PBE predicts that Fe4NiB2As (space group I4/mcm, tetragonal) has a cell volume V of 320.0 Å³, a number of formula units Z of 4 and a volume per atom of 10.00 Å³.

r2SCAN predicts that HfNb5C3N3 (space group P3m1) has a unit cell volume (Z = 1) of 133.5 Å³.

PBEsol predicts that Al4InNPAs3 (space group Cm, monoclinic) has a unit cell volume (Z = 2) of 407.4 Å³.

r2SCAN+SOC predicts that Hg2BeSSe2 (space group P3m1) has a cell volume of 285.5 Å³ and a number of atoms in the cell of 12.

r2SCAN predicts that TlTaO3 (space group Ima2, orthorhombic) has a volume of the unit cell (40 atoms) of 604.0 Å³.

r2SCAN+D4 gives AlGeTe3 (space group R-3, rhombohedral) a unit cell volume (hexagonal axes, 30 atoms) of 893.4 Å³.

PET-MAD-S 1.6 (machine-learned potential) predicts that GaScNAs (space group P3m1, trigonal) has a unit cell volume of 72.67 Å³ and a number of atoms in the cell of 4.

PBEsol gives InAl2GaP4 (space group Pmm2, orthorhombic) a unit-cell volume (8 atoms) of 171.8 Å³.

PET-OMat-S (machine-learned potential) gives AgIn (space group P4/mmm, tetragonal) a unit cell volume (2 atoms) of 42.08 Å³.

r2SCAN+rVV10 gives MgZrAs2Se6 (space group P2_1/c, monoclinic) a cell volume of 1017 Å³ and a number of formula units Z of 4.

SCAN gives CaSnTe2 (space group C2/m, monoclinic) a unit cell volume of 258.2 Å³, a number of formula units Z of 2 and a volume per atom of 32.28 Å³.

r2SCAN gives scheelite-type SrMoO4 (space group I4_1/a, tetragonal) a unit-cell volume of 350.9 Å³ and a number of formula units Z of 4.

r2SCAN predicts that Ba5B4O10F2 (space group C2/c, monoclinic) has a cell volume V of 1264 Å³ and a number of atoms in the cell of 84.

r2SCAN+rVV10 predicts that TlCl (space group P4/nmm, tetragonal) has a conventional cell volume (Z = 2) of 125.2 Å³.

r2SCAN gives VGaB2 (space group P3m1) a conventional cell volume of 42.40 Å³ and a number of atoms in the cell of 4.

r2SCAN gives SnBiSe3 (space group P21/m) a unit-cell volume of 294.4 Å³ and a number of formula units Z of 2.

rev-vdW-DF2 gives GdC2 (space group I4/mmm) a volume of the conventional unit cell (Z = 2) of 85.98 Å³.

OFR2 gives Cs5AuO2Se (space group P4/mmm, tetragonal) a unit cell volume (Z = 1) of 326.2 Å³.

SevenNet-0 (machine-learned potential) predicts that La10Ag8ZnAu (space group I4/mmm, tetragonal) has a unit cell volume of 1117 Å³, a number of formula units Z of 2 and a volume per atom of 27.92 Å³.

HSE06 gives CaCdSn2O6 (space group R3) a cell volume (hexagonal axes) of 390.9 Å³ and a number of atoms in the cell of 30.

PET-OMAD-S (machine-learned potential) predicts that YPd4Cu2Cd (space group R-3m) has a unit cell volume (hexagonal axes) of 375.4 Å³ and a number of formula units Z of 3.

OFR2 gives Bi3O4I (space group P4/mmm, tetragonal) a volume of the unit cell of 150.9 Å³, a number of formula units Z of 1 and a volume per atom of 18.86 Å³.

MACE-MPA-0 (machine-learned potential) predicts that Pt2CdCu (space group P4/mmm, tetragonal) has a unit cell volume of 62.84 Å³ and a number of formula units Z of 1.

r2SCAN+rVV10 gives Ba2HgS5 (space group Pnma) a unit cell volume of 875.5 Å³ and a number of formula units Z of 4.

r2SCAN predicts that Y2HfPt9 (space group P4/mmm, tetragonal) has a volume of the unit cell (Z = 1) of 201.7 Å³.

r2SCAN predicts that LaC6 (space group P6/mmm, hexagonal) has a volume of the unit cell (Z = 1) of 78.75 Å³.

r2SCAN+rVV10 predicts that GaNbTe3 (space group C2/m, monoclinic) has a unit cell volume of 574.4 Å³, a number of formula units Z of 4 and a volume per atom of 28.72 Å³.

OFR2 gives ZrMg2Ga (space group I4/mmm) a unit cell volume (8 atoms) of 160.2 Å³.

r2SCAN predicts that Ta3Co3GaSn2 (space group Imm2) has a volume of the conventional unit cell (Z = 2) of 301.5 Å³.

r2SCAN predicts that Mn5Ge3 (space group P6_3/mcm, hexagonal) has a unit cell volume of 225.1 Å³, a number of atoms in the cell of 16 and a volume per atom of 14.07 Å³.

r2SCAN predicts that Ca2Ir2GaGe3 (space group Cm, monoclinic) has a unit cell volume (16 atoms) of 302.6 Å³.

MACE-MPA-0 (machine-learned potential) predicts that YTiPt6 (space group P4/mmm, tetragonal) has a volume of the unit cell of 132.2 Å³ and a number of formula units Z of 1.